Formula, Symmetry, Case, Method, Remark, Result
tetragonal SrMg2Cu2, I4/mmm, -, DFT (r2SCAN), -, "electrons per atom (filled shells, Cu 3d) 9.9; band centre from the Fermi level (filled shells, Cu 3d) -3.00 eV"
tetragonal Pt5Ni4Co, P4/mmm, [110]–[001] shear strain: +5.4%, DFT (r2SCAN), -, density of states within about 0.2 eV of the Fermi level 0.975 states/eV per atom; spin polarisation near the Fermi level -61.02 %; largest spin moment on one atom 2.139 μB
monoclinic Zr3S3SeTe2, Cm, -, DFT (r2SCAN), -, calculated band gap 0.44 eV
orthorhombic TiGeO4, Cmmm, -, r²SCAN shifted to the HSE06 gap, -, refractive index at 589 nm (along a) 2.22; refractive index at 589 nm (along b) 2.21; refractive index at 589 nm (along c) 2.38
monoclinic Sr2RhSe3F, P21/m, -, DFT (r2SCAN), -, calculated band gap 1.19 eV
orthorhombic RbCuO2, Cmcm, 600 K, DFT (r2SCAN), -, median speed (heat carriers along the worst direction) 1.3 km/s; median lifetime (heat carriers along the worst direction) 6.2 ps
orthorhombic KCuAm2S4, Cmcm, -, DFT (r2SCAN), -, field gradient Vzz (K) -0.49 ×10²¹ V/m²; field gradient's asymmetry (K) 0.56; quadrupole coupling size (K) 0.712 MHz; highest NQR line (K) 0.374 MHz; field gradient Vzz (Cu) -1.65 ×10²¹ V/m²; field gradient's asymmetry (Cu) 0.94
tetragonal Al2GeS, I-42d, -, DFT (r2SCAN), -, electron mass (in the ab plane) 0.43 m_e; electron mass (along c) 0.33 m_e
hexagonal CaAs, P-62m, "point defect Ge_{As}, 4h site at (1/3, 2/3, 0.22), under growth conditions most favorable to the defect", r²SCAN+rVV10 with HSE06 band edges, further charges may be stable, formation energy with Fermi level in mid gap 1.29 eV
trigonal HfTaMoSe6, P3, -, r²SCAN+rVV10, the magnetic order is undecided, largest atomic moment 0.13 μB; magnetisation 0.01 T; size of the spin polarisation at Fermi level 25 %; lead of parallel spins over the best other order 0.0 meV per magnetic atom
rhombohedral Sr2Mg17, R-3m, -, DFT (r2SCAN), -, formation energy -0.05 eV/atom
bytízite (Cu3SbSe3), -, "point defect Te_{Sb}, at the defect's most favorable μ limit", r²SCAN with HSE06 band edges, further charges may be stable, formation energy with Fermi level at valence band top (charge +1) 0.81 eV; formation energy with Fermi level at valence band top (charge -1) 1.76 eV
Ba2LaCr2TaO8, P4/mmm, -, DFT (r2SCAN), -, Neel temperature 386 K; mean field temperature 1050 K; Curie Weiss temperature -1100 K; magnon bandwidth 153 meV; fastest magnon speed 46 km/s
Y6Al3O, Cmc21, -, r²SCAN+rVV10, -, density 4.13 g/cm³; energy above competing phases 89 meV/atom; cohesive energy 4.88 eV/atom; states at Fermi level 0.68 per eV per atom
AlTe, Fm-3m, +0.75% uniaxial strain along [001], DFT (LDA), -, lowest optical phonon at the zone centre (negative if imaginary) 134.4 cm⁻¹
rock-salt ZrC, Fm-3m, "S substituting for C, 1 in 16", PET-OMat-S (machine-learned potential), -, substitution energy -1.37 eV